crystal, space group, theory, remark, B/G, v_l [km/s], transverse elastic wave velocity v_t [km/s], average speed of sound [km/s], characteristic Debye temperature Θ [K], lower limit of lattice thermal conductivity [W/m-K]
V4Mo3Cr, P4/mmm, r²SCAN, "metallic, and in good metals electrons carry most of the heat", 3.04, 5.87, 2.81, 3.16, 391, 1.1
Sr3Au4Zn2In2, P-3m1, r²SCAN, "metallic, and in good metals electrons carry most of the heat", 3.38, 2.90, 1.34, 1.51, 152, 0.35
FeCrIrO6, P-31c, r²SCAN+U, -, 2.26, 6.49, 3.42, 3.83, 525, 1.6
LaIrPtGa2, P4/nmm, r²SCAN, "metallic, and in good metals electrons carry most of the heat", 3.41, 4.05, 1.86, 2.09, 233, 0.60
AgCrHfS4, Imma, r²SCAN, -, 2.92, 4.68, 2.27, 2.55, 278, 0.69
La3Zn, P4/mmm, r²SCAN, "metallic, and in good metals electrons carry most of the heat", 1.51, 3.21, 1.90, 2.11, 197, 0.38
Pd4As3Se5, R3, r²SCAN, "metallic, and in good metals electrons carry most of the heat", 2.92, 4.45, 2.16, 2.43, 268, 0.67
Cu2AlSe2S, Cc, r²SCAN, "metallic, and in good metals electrons carry most of the heat", 3.00, 4.82, 2.32, 2.60, 285, 0.71
C16H20Cu2MgN2O22, P-1, r²SCAN+rVV10, -, 2.29, 4.43, 2.33, 2.61, 373, 1.2
Rh9Ir2Zn, P4/mmm, r²SCAN, "metallic, and in good metals electrons carry most of the heat", 1.89, 5.85, 3.26, 3.63, 451, 1.2
ScCu4Au, F-43m, r²SCAN, "metallic, and in good metals electrons carry most of the heat", 2.65, 4.68, 2.34, 2.63, 327, 0.91
Ca3Rh2Ga4, C2/m, r²SCAN, "metallic, and in good metals electrons carry most of the heat", 2.18, 4.36, 2.33, 2.60, 281, 0.66
BaMoF6, P-1, r²SCAN+U, -, 1.69, 3.94, 2.26, 2.52, 307, 0.79
CaBi2InO6, R3, r²SCAN, -, 2.90, 4.74, 2.30, 2.59, 314, 0.86
Fe2HfSn, Fm-3m, r²SCAN, -, 1.71, 4.63, 2.65, 2.95, 351, 0.88
Fe3Al2B2, P2/m, r²SCAN, "metallic, and in good metals electrons carry most of the heat", 1.38, 7.70, 4.68, 5.17, 717, 2.1